First-principles data

r²SCAN+rVV10 run on P-3m1 Ta2C(0001) on 4H SiC(0001)A finished: shortest distance across = 2.31 Å, interface dipole = 1.26 eV
r²SCAN+rVV10 run on rock-salt NbN(100)/CdAs2O6(10-10) interface finished: shortest distance across = 1.78 Å, interface dipole = -3.38 eV
r²SCAN+rVV10 run on YGa2(10-11)/hexagonal Si3N4(10-10) interface finished: shortest distance across = 2.13 Å, interface dipole = -0.64 eV
r²SCAN+rVV10 run on Au(110)/Fe3Al2Si3(001) interface finished: shortest distance across = 2.37 Å, interface dipole = 0.479 eV